DFT results

At the r2SCAN meta-GGA level, Hf2Fe2Zn [Immm] shows a density of states at the Fermi level with spin-orbit coupling of 0.78 per eV per atom and a SOC-corrected cohesive energy of 4.62 eV/atom.
According to r2SCAN meta-GGA, Ba₂Au₃GaSn₄ [P4̄m2, #115] has a density of states at the Fermi level with spin-orbit coupling of 0.39 per eV per atom.
At the r2SCAN meta-GGA level, ScTi₆Sn₄ [R3̄m, #166] shows a density of states at the Fermi level with spin-orbit coupling of 0.71 per eV per atom.
At the r2SCAN+rVV10 level, Sr₂IrGe [R3m, #160] shows a density of states at the Fermi level with spin-orbit coupling of 0.73 per eV per atom.
At the r2SCAN meta-GGA level, WPt₂Au [P4/mmm, #123] shows a density of states at the Fermi level with spin-orbit coupling of 0.47 per eV per atom.
According to r2SCAN meta-GGA, WMo₂ [Cmcm, #63] has a density of states at the Fermi level with spin-orbit coupling of 0.52 per eV per atom.
At the r2SCAN meta-GGA level, Mg₄RuIrSi₂ [P6̄m2, #187] shows a density of states at the Fermi level with spin-orbit coupling of 0.44 per eV per atom and a SOC-corrected cohesive energy of 4.06 eV/atom.
According to r2SCAN meta-GGA, MgPt6Ga [P4/mmm] has a density of states at the Fermi level with spin-orbit coupling of 0.74 per eV per atom.
At the r2SCAN meta-GGA level, CaIr₆In₆ [Immm, #71] shows a density of states at the Fermi level with spin-orbit coupling of 0.68 per eV per atom.
At the r2SCAN meta-GGA level, MnPd₃Pt₂ [Cmmm, #65] shows a density of states at the Fermi level with spin-orbit coupling of 0.92 per eV per atom.
At the r2SCAN meta-GGA level, Tl₃Cu₂HgF₉ [P3̄m1, #164] shows a density of states at the Fermi level with spin-orbit coupling of 0.14 per eV per atom.
According to r2SCAN meta-GGA, Sc₄BiPSe₂ [P2/m, #10] has a density of states at the Fermi level with spin-orbit coupling of 0.48 per eV per atom.
According to r2SCAN meta-GGA, PuRhBi [Pnma, #62] has a density of states at the Fermi level with spin-orbit coupling of 0.68 per eV per atom.
At the r2SCAN meta-GGA level, SrAu₃Zn₂ [Cmcm, #63] shows a density of states at the Fermi level with spin-orbit coupling of 0.32 per eV per atom.
According to r2SCAN+rVV10, Rh2AsTe [P4mm] has a density of states at the Fermi level with spin-orbit coupling of 0.32 per eV per atom.
At the r2SCAN meta-GGA level, Sc8RuIr2 [C2/m] shows a density of states at the Fermi level with spin-orbit coupling of 1.00 per eV per atom and a SOC-corrected cohesive energy of 5.24 eV/atom.
According to r2SCAN meta-GGA, Ca₂Au₃In₄Si₂ [Cmmm, #65] has a density of states at the Fermi level with spin-orbit coupling of 0.35 per eV per atom.
At the r2SCAN meta-GGA level, Hf₆NbRh₅ [Immm, #71] shows a density of states at the Fermi level with spin-orbit coupling of 0.65 per eV per atom and a SOC-corrected cohesive energy of 6.50 eV/atom.
At the r2SCAN meta-GGA level, MoMn₂Ir [Imm2, #44] shows a density of states at the Fermi level with spin-orbit coupling of 0.43 per eV per atom.
At the r2SCAN meta-GGA level, Mg₈Sn [I4/mmm, #139] shows a density of states at the Fermi level with spin-orbit coupling of 0.38 per eV per atom.
According to r2SCAN meta-GGA, Hf₄Co₂In₄Sn [P2/m, #10] has a density of states at the Fermi level with spin-orbit coupling of 0.37 per eV per atom.
According to r2SCAN meta-GGA, Ta3B2S [P63/mmc] has a density of states at the Fermi level with spin-orbit coupling of 0.25 per eV per atom and a SOC-corrected cohesive energy of 7.15 eV/atom.
At the r2SCAN meta-GGA level, YPtSn [Pnma, #62] shows a density of states at the Fermi level with spin-orbit coupling of 0.42 per eV per atom.
According to r2SCAN meta-GGA, BaSrAuZn [F4̄3m, #216] has a density of states at the Fermi level with spin-orbit coupling of 0.87 per eV per atom.
At the r2SCAN meta-GGA level, HfZrTiRh [Imm2, #44] shows a density of states at the Fermi level with spin-orbit coupling of 0.77 per eV per atom and a SOC-corrected cohesive energy of 5.82 eV/atom.
According to r2SCAN meta-GGA, La₃Rh₄Sn₄ [Immm, #71] has a density of states at the Fermi level with spin-orbit coupling of 0.42 per eV per atom.
According to r2SCAN meta-GGA, Pd₁₄AuIn [Amm2, #38] has a density of states at the Fermi level with spin-orbit coupling of 1.20 per eV per atom.
According to r2SCAN+rVV10, Mg₃InBi [P1̄, #2] has a density of states at the Fermi level with spin-orbit coupling of 0.36 per eV per atom.
According to r2SCAN meta-GGA, La₂PdPtSn₄ [Pm, #6] has a density of states at the Fermi level with spin-orbit coupling of 0.39 per eV per atom.
According to r2SCAN meta-GGA, Hf₂Mn₃Ge [R3̄m, #166] has a density of states at the Fermi level with spin-orbit coupling of 0.70 per eV per atom.
At the r2SCAN meta-GGA level, Ta3RhIr2 [P4/mmm] shows a density of states at the Fermi level with spin-orbit coupling of 0.71 per eV per atom and a SOC-corrected cohesive energy of 7.37 eV/atom.
At the r2SCAN meta-GGA level, HfTiCSe [R3m, #160] shows a density of states at the Fermi level with spin-orbit coupling of 0.14 per eV per atom.